Compound & System & Functional & Remark & Result \\
\hline
amorphous LaHfO (atomic ratio La:Hf:O = 18.2:18.2:63.6) & Cl interstitial (Cl_i) & hybrid DFT (HSE06) & this method missed its lab check; a learned potential made the glass & standard deviation over sites of the vertical level above valence band (charge 0 to -1) 0.27 eV \\
amorphous InGaZnO (atomic ratio In:Ga:Zn:O = 14.3:14.3:14.3:57.1) & substitutional C on the O site (CO) & hybrid DFT (HSE06) & this method missed its lab check; a learned potential made the glass; only 2 of 6 sites gave a value & standard deviation over sites of the vertical level above valence band (charge -1 to -2) 0.24 eV \\
amorphous HfO (atomic ratio Hf:O = 33.3:66.7) & substitutional Te on the Hf site (TeHf) & hybrid DFT (HSE06) & this method missed its lab check; a learned potential made the glass; only 2 of 6 sites gave a value & standard deviation over sites of the vertical level above valence band (charge 0 to -1) 0.13 eV \\